Simulation summary

[DFT (r2SCAN)] orthorhombic B1 Be2 Li1 O4 in Pnma, #62: unit cell volume (Z = 4) = 225.3 Å³
[r2SCAN+rVV10] K2HgSnTe4 in I-42m: unit cell volume (16 atoms) = 540.0 Å³, volume per atom = 33.75 Å³
[DFT (PBE)] body-centered cubic vanadium: cell volume (2 atoms) = 26.91 Å³, volume per atom = 13.46 Å³
[r2SCAN+SOC] monoclinic Ta2 Ti1 W3 in P2/m, #10: volume of the conventional unit cell (6 atoms) = 99.34 Å³
[DFT (r2SCAN)] BaRuSi in P4/nmm: conventional cell volume = 177.8 Å³, number of atoms in the cell = 6
[DFT (PBEsol)] trigonal Al1 C1 N1 Si1 in P3m1, #156: cell volume (Z = 1) = 41.69 Å³
[DFT (PBEsol)] tetragonal niobium arsenide (NbAs) in I41md, #109: cell volume (Z = 4) = 137.5 Å³, volume per atom = 17.19 Å³
[PBE+U] Cs2CrGe3O9 in P-1: conventional cell volume (Z = 2) = 475.5 Å³, volume per atom = 15.85 Å³
[optB88-vdW] monoclinic Cd1 I4 Nb1 in C2/m, #12 (remark: doubtful: the cells may be in different spin or electronic states, so their differences needn't come from the stated change): unit cell volume = 414.1 Å³, number of formula units Z = 2
[r2SCAN+U+rVV10] monoclinic vanadium(III) oxide: conventional cell volume (Z = 4) = 201.4 Å³
[hybrid DFT (HSE06)] rhombohedral Ni1 O12 W3 Zr1 in R-3, #148: cell volume (hexagonal axes, Z = 6) = 1919 Å³
[DFT (r2SCAN)] cubic Ba1 Ca1 In1 Zn1 in F-43m, #216: unit cell volume = 509.4 Å³, number of formula units Z = 4
[PW91] rhombohedral Hg1 Te2 Zn1 in R3m, #160: unit cell volume (hexagonal axes, 12 atoms) = 396.3 Å³
[DFT (r2SCAN)] cubic Cs4 Na1 O12 Pu3 in Im-3m, #229: unit cell volume = 688.8 Å³, number of formula units Z = 2
[r2SCAN+rVV10] monoclinic Co(C5H3ON4)(N3)·H2O in P21/c, #14: unit-cell volume (Z = 4) = 805.6 Å³, volume per atom = 10.07 Å³
[hybrid DFT (HSE06)] HfCdMg2 in P4/mmm: volume of the unit cell (4 atoms) = 84.38 Å³
[PBE0] cesium bismuth bromide perovskite: conventional cell volume (14 atoms) = 576.5 Å³, volume per atom = 41.18 Å³
[PET-OMat-S (machine-learned potential)] hexagonal Ag5 Al1 in P-62m, #189: volume of the unit cell = 104.3 Å³, number of atoms in the cell = 6
[PBE+D3(BJ)] monoclinic Mo1 Nb1 S3 Se5 W2 in Pm, #6: unit cell volume (12 atoms) = 230.4 Å³
[DFT (r2SCAN)] tetragonal N2 Th2 Zn1 in I4/mmm, #139: unit cell volume (Z = 2) = 212.6 Å³, volume per atom = 21.26 Å³
[r2SCAN+rVV10] tetragonal Ba2 Sc1 Sn2 Zr1 in P-4m2, #115: volume of the conventional unit cell (Z = 1) = 201.2 Å³, volume per atom = 33.54 Å³
[DFT (r2SCAN)] tetragonal Al1 N1 Sc1 Y2 in P4/mmm, #123: unit cell volume (5 atoms) = 100.9 Å³
[rigid-ion Morse (force field)] orthorhombic Ba3 O7 Sn2 in Cmmm, #65: cell volume V (Z = 2) = 360.3 Å³
[MACE-MPA-0 (machine-learned potential)] Ti3GeO8 in P2: unit cell volume = 123.4 Å³, number of formula units Z = 1, volume per atom = 10.29 Å³
[rMS-RPBEl] tetragonal titanium orthosilicate (TiSiO4) in I-4, #82: volume of the unit cell = 250.8 Å³, number of atoms in the cell = 12
[DFT (r2SCAN)] hexagonal K3 O7 Si2 Yb1 in P63/mcm, #193: volume of the unit cell (78 atoms) = 1183 Å³
[DFT (PBE)] NaNdS2 in R-3m: unit-cell volume (hexagonal axes) = 293.8 Å³, number of atoms in the cell = 12
[DFT (PBEsol)] cubic Ga1 Mo4 S8 in F-43m, #216: cell volume = 902.7 Å³, number of formula units Z = 4
[DFT (r2SCAN)] ZrCu2Zn in Fm-3m: cell volume V = 233.8 Å³, number of formula units Z = 4, volume per atom = 14.61 Å³
[DFT (PBEsol)] tetragonal F6 Hg1 Pb2 in I4/mmm, #139: cell volume V (Z = 2) = 288.1 Å³
[DFT (r2SCAN)] tetragonal Ni2 Si2 U1 in P4/nmm, #129 (remark: doubtful): volume of the conventional unit cell = 147.4 Å³, number of atoms in the cell = 10, volume per atom = 14.74 Å³
[DFT (r2SCAN)] β-TiPt: cell volume = 31.69 Å³, number of formula units Z = 1